{"compound": "Y₃InO", "space_group": "No. 221", "method": "DFT-PBEsol", "unit cell volume (Z = 1) [Å³]": 105.1}